Task: estimate the DFT (r2SCAN) result for Li8TaO6 (P-1).
Answer: root-mean-square displacement of Li along one axis at 298 K 0.109 angstrom, root-mean-square displacement of Ta along one axis at 298 K 0.059 angstrom and root-mean-square displacement of O along one axis at 298 K 0.081 angstrom